DFT results

According to r2SCAN+rVV10, BaPtSb [P63/mmc, no. 194] has a real part of the dielectric function at 633 nm of -2.8 and an imaginary dielectric function ε_2(633 nm) of 6.9. According to r2SCAN meta-GGA, Ir [R-3m, no. 166] has a real part of the dielectric function at 633 nm of -18 and an imaginary dielectric function ε_2(633 nm) of 37. According to r2SCAN meta-GGA, Ca2YCu2 [P4/mbm, no. 127] has a real part of the dielectric function at 633 nm of -7.5 and an imaginary dielectric function ε_2(633 nm) of 14. According to r2SCAN meta-GGA, SrPdAl [Pbcm, no. 57] has a real part of the dielectric function at 633 nm of -5.6 and an imaginary dielectric function ε_2(633 nm) of 18. At the r2SCAN meta-GGA level, Nb6VPt [Pm-3, no. 200] shows a real part of the dielectric function at 633 nm of -9.0 and an imaginary dielectric function ε_2(633 nm) of 36. At the r2SCAN meta-GGA level, SnRuS [P21/c, no. 14] shows a real part of the dielectric function at 633 nm of 11 and an imaginary dielectric function ε_2(633 nm) of 14. At the r2SCAN meta-GGA level, ScFe6Ga6 [Immm, no. 71] shows a real part of the dielectric function at 633 nm of -1.0 and an imaginary dielectric function ε_2(633 nm) of 21. At the r2SCAN meta-GGA level, CaHf2P3 [P-3m1, no. 164] shows a real part of the dielectric function at 633 nm of 5.3 and an imaginary dielectric function ε_2(633 nm) of 5.2. At the r2SCAN meta-GGA level, Nb2VGa2 [P4/mbm] shows a real part of the dielectric function at 633 nm of 4.2 and an imaginary dielectric function ε_2(633 nm) of 20. At the r2SCAN meta-GGA level, Ca8Al [I4/mmm, no. 139] shows a real part of the dielectric function at 633 nm of -10 and an imaginary dielectric function ε_2(633 nm) of 6.6. According to r2SCAN meta-GGA, PtZnGe [P4/nmm, no. 129] has a real part of the dielectric function at 633 nm of -6.6 and an imaginary dielectric function ε_2(633 nm) of 15. At the r2SCAN meta-GGA level, HfPd3 [Pm-3m] shows a real part of the dielectric function at 633 nm of 35 and an imaginary dielectric function ε_2(633 nm) of 26. At the r2SCAN meta-GGA level, CaRhIrAl2 [P4/nmm] shows a real part of the dielectric function at 633 nm of -4.4 and an imaginary dielectric function ε_2(633 nm) of 22. At the r2SCAN meta-GGA level, TiPdAg [I4mm, no. 107] shows a real part of the dielectric function at 633 nm of 6.9 and an imaginary dielectric function ε_2(633 nm) of 16. At the r2SCAN meta-GGA level, LaRuZn4 [Pmma] shows a real part of the dielectric function at 633 nm of -3.0 and an imaginary dielectric function ε_2(633 nm) of 14. According to r2SCAN meta-GGA, MgZr2Ge2 [P4/mbm, no. 127] has a real part of the dielectric function at 633 nm of 8.7 and an imaginary dielectric function ε_2(633 nm) of 20. At the r2SCAN+rVV10 level, Ag5PTe6 [C2/m] shows a real part of the dielectric function at 633 nm of -2.1 and an imaginary dielectric function ε_2(633 nm) of 20. According to r2SCAN meta-GGA, Ti2PdCuGa2 [P-6m2] has a real part of the dielectric function at 633 nm of -1.4 and an imaginary dielectric function ε_2(633 nm) of 22. According to r2SCAN meta-GGA, MgRh6GeAs3 [P-6m2, no. 187] has a real part of the dielectric function at 633 nm of 4.4 and an imaginary dielectric function ε_2(633 nm) of 19. According to r2SCAN meta-GGA, Ca3ZnGa2 [P4/mmm, no. 123] has a real part of the dielectric function at 633 nm of -8.4 and an imaginary dielectric function ε_2(633 nm) of 9.1. According to r2SCAN meta-GGA, Hf2TaRu5Si2 [P4/mbm, no. 127] has a real part of the dielectric function at 633 nm of 25 and an imaginary dielectric function ε_2(633 nm) of 23. According to r2SCAN meta-GGA, Sc3Pt4In [R-3m, no. 166] has a real part of the dielectric function at 633 nm of -6.8 and an imaginary dielectric function ε_2(633 nm) of 8.1. According to r2SCAN meta-GGA, BaAlSn3 [Cmcm, no. 63] has a real part of the dielectric function at 633 nm of 0.62 and an imaginary dielectric function ε_2(633 nm) of 23. At the r2SCAN meta-GGA level, Hf6RuSn2 [P-62m, no. 189] shows a real part of the dielectric function at 633 nm of 3.1 and an imaginary dielectric function ε_2(633 nm) of 19. According to r2SCAN meta-GGA, FePt3 [P63/mmc, no. 194] has a real part of the dielectric function at 633 nm of -7.5 and an imaginary dielectric function ε_2(633 nm) of 43. At the r2SCAN meta-GGA level, Y2Ni5Zn12 [R-3m, no. 166] shows a real part of the dielectric function at 633 nm of -8.4 and an imaginary dielectric function ε_2(633 nm) of 15. According to r2SCAN meta-GGA, Zr3Ir2Cu [Cmmm, no. 65] has a real part of the dielectric function at 633 nm of -6.4 and an imaginary dielectric function ε_2(633 nm) of 13. According to r2SCAN meta-GGA, YMgPd4Al2 [R-3m, no. 166] has a real part of the dielectric function at 633 nm of -10 and an imaginary dielectric function ε_2(633 nm) of 6.3. At the r2SCAN+rVV10 level, Sb4AsTe7 [P-3m1, no. 164] shows a real part of the dielectric function at 633 nm of -19 and an imaginary dielectric function ε_2(633 nm) of 49. At the r2SCAN meta-GGA level, Sc2Mg3Ni2 [Cmmm, no. 65] shows a real part of the dielectric function at 633 nm of -7.6 and an imaginary dielectric function ε_2(633 nm) of 21. According to r2SCAN meta-GGA, TaNb4Sb4 [I4/m, no. 87] has a real part of the dielectric function at 633 nm of 3.7 and an imaginary dielectric function ε_2(633 nm) of 20. According to r2SCAN meta-GGA, Ca4PtAg3 [P4/mmm, no. 123] has a real part of the dielectric function at 633 nm of -12 and an imaginary dielectric function ε_2(633 nm) of 9.9.